- InNaSe$_{2}$ (No. 166): BLYP volume of the unit cell (hexagonal axes) 316.9 Å³, number of atoms in the cell 12, volume per atom 26.41 Å³
- BiSrSeS (No. 160): DFT-r2SCAN unit cell volume (hexagonal axes) 340.7 Å³, number of formula units Z 3
- Rh$_{5}$As$_{2}$ (No. 129): r2SCAN+rVV10 unit cell volume 420.8 Å³, number of formula units Z 4
- Mn$_{2}$CuAc$_{3}$O$_{9}$ (No. 164): r2SCAN+U cell volume V (Z = 1) 183.8 Å³
- zinc-blende magnesium selenide: DFT (LDA) cell volume V 202.5 Å³, number of formula units Z 4
- VCuO$_{3}$ (No. 12): r2SCAN+U cell volume 238.0 Å³, number of formula units Z 4
- quadruple perovskite Mn$_{7}$BiO$_{12}$ (No. 12): DFT-HSE06 unit cell volume 415.2 Å³, number of formula units Z 2
- lithium cobalt silicate (No. 7): r2SCAN+U unit cell volume 164.2 Å³, number of atoms in the cell 16
- Co$_{9}$TiTa$_{2}$ (No. 164): DFT-r2SCAN cell volume 137.8 Å³, number of formula units Z 1, volume per atom 11.48 Å³
- Na$_{3}$SbSe$_{3}$ (No. 198): DFT-PBE cell volume V 749.2 Å³, number of formula units Z 4
- Bi$_{3}$In$_{3}$Te$_{5}$Se (No. 8): DFT-r2SCAN unit cell volume (Z = 2) 831.8 Å³
- Rb2CaUSe4 (P2/m): r2SCAN+rVV10 unit cell volume (Z = 1) 249.0 Å³
- Ru$_{3}$Ti$_{2}$As$_{2}$ (No. 160): DFT-r2SCAN volume of the conventional unit cell (hexagonal axes) 315.8 Å³, number of formula units Z 3
- Gadox (Gd$_{2}$O$_{2}$S): DFT-r2SCAN cell volume V (Z = 1) 85.80 Å³, volume per atom 17.16 Å³
- VNb$_{3}$C$_{2}$P$_{2}$ (No. 156): DFT-r2SCAN unit cell volume 104.1 Å³, number of formula units Z 1, volume per atom 13.01 Å³
- SnAgAu$_{2}$ (No. 187): PBE+D3(BJ) unit cell volume 86.76 Å³, number of formula units Z 1, volume per atom 21.69 Å³
- AgCrO2 (C2/m): DFT-r2SCAN conventional cell volume (Z = 2) 95.44 Å³
- Be$_{4}$AgLi (No. 216): DFT-r2SCAN unit-cell volume 241.7 Å³, number of atoms in the cell 24
- Au$_{4}$Pt$_{3}$Ca$_{2}$ (No. 69): DFT-r2SCAN cell volume 682.2 Å³, number of formula units Z 4, volume per atom 18.95 Å³
- PdCuSn8 (C222): MACE-MPA-0 (machine-learned potential) unit cell volume 492.9 Å³, number of formula units Z 2, volume per atom 24.64 Å³
- MnRb$_{3}$H$_{6}$ (No. 225): DFT-PBEsol unit cell volume 635.7 Å³, number of atoms in the cell 40
- cubic perovskite strontium hafnate: DFT (LDA) volume of the conventional unit cell (Z = 1) 67.02 Å³
- NdNiSi3 (I4mm): SevenNet-0 (machine-learned potential) unit cell volume (10 atoms) 165.2 Å³
- AlTa$_{5}$P$_{2}$ (No. 140): DFT-r2SCAN unit cell volume (Z = 4) 505.3 Å³
- TiAgScS$_{4}$ (No. 74): PET-OMAD-S (machine-learned potential) volume of the conventional unit cell (28 atoms) 556.4 Å³
- Ni7In3 (C2/m): DFT-PBEsol volume of the unit cell 259.4 Å³, number of atoms in the cell 20
- InGa3Al2N6 (C222): PET-OMAD-S (machine-learned potential) unit cell volume (Z = 2) 280.7 Å³
- PtTiSi$_{2}$ (No. 31): DFT-PBEsol volume of the conventional unit cell (Z = 2) 113.3 Å³
- NbAu$_{3}$S$_{2}$Se$_{2}$ (No. 35): vdW-DF-C09 volume of the conventional unit cell 419.2 Å³, number of formula units Z 2
- Sb2P3N7 (P-421m): r2SCAN+rVV10 volume of the unit cell (24 atoms) 280.1 Å³
- CaO3 (Aea2): DFT-PBEsol unit cell volume 190.8 Å³, number of atoms in the cell 16
- In$_{5}$N$_{2}$AsSb$_{2}$ (No. 8): DFT-PBEsol conventional cell volume 483.2 Å³, number of formula units Z 2, volume per atom 24.16 Å³